BaCa6V4O17 (barium calcium vanadium oxide) (R-3m), hole carriers by r2SCAN with spin–orbit coupling (remark: The holes are so heavy that they may hop rather than move in bands, which the calculation assumes) => highest power factor over relaxation time (300 K) 1.1 ×10¹⁰ W/(m K² s), highest power factor over relaxation time (600 K) 0.63 ×10¹⁰ W/(m K² s), highest power factor over relaxation time (900 K) 0.46 ×10¹⁰ W/(m K² s)
Ag2InGaO4 (silver indium gallium oxide) (P-3m1), hole carriers by HSE06 with spin–orbit coupling => Seebeck coefficient at 600 K (doping 1e+18 per cm³) 821 μV/K, Seebeck coefficient at 600 K (doping 1e+19 per cm³) 623 μV/K, Seebeck coefficient at 600 K (doping 1e+20 per cm³) 425 μV/K, Seebeck coefficient at 600 K (doping 1e+21 per cm³) 225 μV/K
monoclinic wolframite scandium orthoniobate, Nb-on-Sc antisite by HSE06 => transition level above valence band (+2/+1) 3.76 eV, transition level below conduction band (+2/+1) 1.44 eV, transition level above valence band (+1/0) 4.26 eV, transition level below conduction band (+1/0) 0.95 eV, transition level above valence band (0/-1) 4.71 eV, transition level below conduction band (0/-1) 0.50 eV
triclinic CaSi2O5, Li incorporated on the Ca sublattice, 2i position, fractional coordinates 0.11, 0.53, 0.21 by r2SCAN with HSE06 band edges (remark: further charges may be stable) => zero phonon line (electron capture at charge 0) 5.35 eV, relaxation energy (electron capture at charge 0) 1.36 eV, mean phonon energy (electron capture at charge 0) 79 meV, lower bound on the Huang Rhys factor (electron capture at charge 0) 17.3, classical barrier to nonradiative capture (electron capture at charge 0) 2.92 eV, emission peak if radiative (electron capture at charge 0) 3.99 eV
TiMoTe3F (P3m1) by r2SCAN+rVV10 shifted to the HSE06 gap => theoretical onset above band gap 0.67 eV, onset of direct absorption at 10 per μm 1.76 eV, direct absorption at 589 nm 25 per μm, efficiency of an ideal solar cell 0.5 μm thick by direct absorption 14.2 %
α-quartz SiO2 (P3221), B on Si's site next to C on Si's site by HSE06 (remark: shallow levels aren't counted) => lowest stable charge -1 e
intermetallic Mg4In3 (I4/mmm) by r2SCAN => states at the Fermi level per eV per atom of its element (In 5s) 0.12, states at the Fermi level per eV per atom of its element (In 5p) 0.40
Sc10In3Te3 (scandium indium telluride) (P-62m) by r2SCAN => formation energy -0.7 eV per atom
intermetallic IrSn2 (Fm-3m), T = 300 K by r2SCAN => median free path (heat carriers) 13 nm, median speed (heat carriers) 1.7 km/s, median lifetime (heat carriers) 6.5 ps
intermetallic TiNbSn4 (I4/mcm) by r2SCAN => interband ε2 (3 eV) 17, interband ε2 (5 eV) 10
Y6C2Bi3 (I4/mmm) by r2SCAN+rVV10 => interband ε2 (3 eV) 13, interband ε2 (5 eV) 9.6
intermetallic Rb3NaMg2Pb2 (Pm) by r2SCAN => theoretical band gap 0.0 eV
Mo3SeCl7 (P3m1) by r2SCAN+U+rVV10 => Curie Weiss temperature -21 K
zinc-blende InSb (F-43m) by revPBE+D3 => longitudinal speed of sound 3.49 km/s, transverse speed of sound 1.87 km/s, Debye temperature 188 K [experimental value: longitudinal speed of sound 3.59 km/s (293 K), transverse speed of sound 1.91 km/s (293 K), Debye temperature 208 K (zincblende, from elastic constants, referred to 0 K)]
intermetallic PdAgSn2 (P-3m1) by r2SCAN => reflectance (450 nm) 72 %, reflectance (550 nm) 72 %, reflectance (633 nm) 77 %, reflectance (650 nm) 77 %
intermetallic TaRuCuPt3 (R3m) by MACE-MPA-0 (machine-learned potential) (remark: doubtful: the cell and its end members may not have kept one structure) => energy of mixing from TaRuCu4 and TaRuPt4 in the F-43m structure -104.2 meV/atom
ordered Sr0.5Ca0.5O(100) surface (I41/amd), SrCaO2 termination above SrCaO2, from the bulk band edges by HSE06 => surface electron affinity -0.4 eV
RhPt (P4/mmm) by MS-PBEl => theoretical band gap 0.0 eV
Ga7Ge2 (gallium germanide) (P2/m) by r2SCAN => formation energy 0.1 eV per atom
intermetallic Fe7Al(001) surface (C2/m) by r2SCAN => surface energy 2.5 J/m²
SrLa2O4 (strontium lanthanum oxide) (Cmcm) by r2SCAN => mean electron effective mass 0.89 electron masses
BaSr5S2Se4 (C2/m) by PET-OMAD-S (machine-learned potential) => volume 30 Å³ per atom
Cs3TlNp2O9 (P-3m1) by r2SCAN => volume 19 Å³ per atom
Mg3Ga2Se6 (R3) by r2SCAN+rVV10 => shear modulus 17.1 GPa, Young's modulus 44.4 GPa, Poisson ratio 0.30, density 3.98 g/cm³, hydrostatic bulk modulus 37.0 GPa, universal anisotropy index 0.18
amorphous Te44Ge35Se21 by r2SCAN+rVV10 (remark: a learned potential made the glass) => harmonic heat capacity (500 K) 0.250 J/(g K), harmonic heat capacity (600 K) 0.252 J/(g K)
intermetallic ThMnCo4(20-21) surface (P-6m2) by r2SCAN => surface energy 2.0 J/m²
intermetallic Y2CoNiGa4 (Amm2) by r2SCAN => quadrupole coupling size (Ni) 12.0 MHz, highest NQR line (Ni) 6.13 MHz
intermetallic BaAuIn3 (I4mm), biaxially strained by -1% in the (110) plane by HSE06 => lowest optical phonon at the zone centre (negative if imaginary) 47.40 cm⁻¹
Zr2N2O (C2/m), biaxially strained by +2% in the (100) plane by PBEsol => energy relative to the unstrained cell 9.899 meV/atom, mean in-plane stress, positive in tension 6.339 GPa
C16H18O4 (P21/c) by r2SCAN+rVV10 => mean Bader charge (C) 0.17 e, mean Bader charge (H) 0.12 e, mean Bader charge (O) -1.19 e
ordered AuMg0.5Zn0.5 (P4/mmm) by PBEsol => lowest optical phonon at the zone centre (negative if imaginary) 63.54 cm⁻¹
K2SiN2 (Ibam) by r2SCAN => bulk modulus 47 GPa